tetragonal Mg$_2$GeO$_4$ [I$\bar{4}$2m] was studied in rigid-ion Morse (force field) (remark: doubtful: it relaxed to a cell whose proportions differ from the given one's by over 8%), where its unit cell volume equals 189.1 Å³, its number of atoms in the cell equals 14 and its volume per atom equals 13.51 Å³. cubic Mg$_3$Cu$_3$P$_4$ [P$\bar{4}$3m] was studied in r2SCAN, where its unit cell volume (Z = 1) equals 176.8 Å³.